Computed values

cubic BaPtGe (P213, cubic), -2% (001) biaxial strain; r2SCAN meta-GGA; mass density 8.723 g/cm³; mean NN distance 2.684 Å; minimum distance from Ge to its nearest neighbors 2.430 Å; maximum first-shell bond length around germanium 2.434 Å; lattice strain perpendicular to the (001) planes 2.577 %
Ca2PdPt (Fm-3m); r2SCAN meta-GGA; mass density 7.539 g/cm³; mean NN distance 3.011 Å; cell length a 6.954 Å; mean Pt-site bond distance (CN = 8) 3.011 Å
cubic La31Cr (Pm-3m, cubic); r2SCAN meta-GGA; mass density 6.07 g/cm³; cohesive energy E_c 3.89 eV per atom; DOS at the Fermi level 1.13 per eV per atom
tetragonal Ca2HgCdS4 (I-42m, tetragonal); r2SCAN+rVV10; mass density 3.88 g/cm³; energy relative to the most stable decomposition products 218 meV per atom; cohesive energy E_c 3.63 eV per atom